Computed values

## LuNi₂Ge₂ (I4/mmm, No. 139)
DFT-r2SCAN results
imaginary part of the interband dielectric function at 0.5 eV: 52
imaginary part of the interband dielectric function at 0.75 eV: 35
imaginary part of the interband dielectric function at 1 eV: 23
imaginary part of the interband dielectric function at 1.25 eV: 14
imaginary part of the interband dielectric function at 1.5 eV: 11
imaginary part of the interband dielectric function at 2 eV: 9.7

## Nb₂Pd₄Pt (C2/m, No. 12)
DFT-r2SCAN results
imaginary part of the interband dielectric function at 3 eV: 31
imaginary part of the interband dielectric function at 5 eV: 9.1

## Pd₇Al₃ (C2/m, No. 12)
DFT-r2SCAN results
imaginary part of the interband dielectric function at 3 eV: 10
imaginary part of the interband dielectric function at 5 eV: 5.3

## Ca6Ir7Al16 (Fm-3m)
DFT-r2SCAN results
imaginary part of the interband dielectric function at 3 eV: 7.8
imaginary part of the interband dielectric function at 5 eV: 7.5

## LaYNi2Ga2 (P-3m1)
DFT-r2SCAN results
imaginary part of the interband dielectric function at 3 eV: 9.6
imaginary part of the interband dielectric function at 5 eV: 5.9

## Y3Rh9Sn3P2 (P-62m)
DFT-r2SCAN results
imaginary part of the interband dielectric function at 3 eV: 14
imaginary part of the interband dielectric function at 5 eV: 9.4

## Ti₂CrRu (P4/mmm, No. 123)
DFT-r2SCAN results
imaginary part of the interband dielectric function at 0.5 eV: 48
imaginary part of the interband dielectric function at 0.75 eV: 20
imaginary part of the interband dielectric function at 1 eV: 7.7
imaginary part of the interband dielectric function at 1.25 eV: 12
imaginary part of the interband dielectric function at 1.5 eV: 18
imaginary part of the interband dielectric function at 2 eV: 27

## Pd₅GaSb (P4/mmm, No. 123)
DFT-r2SCAN results
imaginary part of the interband dielectric function at 0.5 eV: 21
imaginary part of the interband dielectric function at 0.75 eV: 31
imaginary part of the interband dielectric function at 1 eV: 62
imaginary part of the interband dielectric function at 1.25 eV: 62
imaginary part of the interband dielectric function at 1.5 eV: 48
imaginary part of the interband dielectric function at 2 eV: 26

## Y8Ge3Te4Se (R-3m)
r2SCAN+rVV10 results
imaginary part of the interband dielectric function at 0.5 eV: 4.5
imaginary part of the interband dielectric function at 0.75 eV: 1.1
imaginary part of the interband dielectric function at 1 eV: 1.5
imaginary part of the interband dielectric function at 1.25 eV: 5.0
imaginary part of the interband dielectric function at 1.5 eV: 8.4
imaginary part of the interband dielectric function at 2 eV: 10

## RbCoH₃ (P6₃/mmc, No. 194)
DFT-r2SCAN results
imaginary part of the interband dielectric function at 3 eV: 0.59
imaginary part of the interband dielectric function at 5 eV: 0.92

## In₆SnBi₂ (Amm2, No. 38)
r2SCAN+rVV10 results
imaginary part of the interband dielectric function at 3 eV: 13
imaginary part of the interband dielectric function at 5 eV: 2.5

## Ca₂Rh₅InSi₂ (P4/mbm, No. 127)
DFT-r2SCAN results
imaginary part of the interband dielectric function at 0.5 eV: 44
imaginary part of the interband dielectric function at 0.75 eV: 27
imaginary part of the interband dielectric function at 1 eV: 36
imaginary part of the interband dielectric function at 1.25 eV: 27
imaginary part of the interband dielectric function at 1.5 eV: 21
imaginary part of the interband dielectric function at 2 eV: 19